First-principles data

At the r2SCAN+D3(BJ) level, ZrTeFI (R3m) (R3m order with 40% unlike pairs) shows an average volume per atom of 25.2 Å³/atom.